Calculated properties

Within r²SCAN, a ZrSi contact to Si (001), with Ge segregated at the interface is found to have a γ_int of 1.59 J m-2.
Y2Pd2O5 (P4_2/m) was studied in r²SCAN, where its static dielectric constant equals 17.4.
Within GGA-PBEsol, Ga5AlP2As4 (R3) is found to have a bulk modulus B0 of 75 GPa.
Ge-site Ga in β-germanium nitride (in equilibrium with the host's decomposition products) was studied in r2SCAN with HSE06 band edges (remark: further charges may be stable), where its formation energy ΔEf with the Fermi level at the center of the bandgap equals 0.96 eV.
Ca2Pd3Al4Si (P-4m2) was studied in r²SCAN, where its electronic density of states at the Fermi level N(EF) equals 0.42 per eV per atom.
Ti5Zn (P-62m) was studied in r²SCAN, where its magnetization M equals 0.01 μB per atom.
a (1 0 0)-oriented CaNiSb2 surface (P4/nmm) (film 4.3 angstroms in thickness) was studied in mBEEF (remark: doubtful: it includes the strain energy of another functional's geometry), where its surface energy per unit area equals 0.58 J m-2.
Within r²SCAN, La2NiGa10 (I4/mmm) is found to have a mean Bader atomic volume of lanthanum of 22.9 Å3, a mean Bader atomic volume of nickel of 14.8 Å3 and a mean Bader atomic volume of gallium of 18.5 Å3.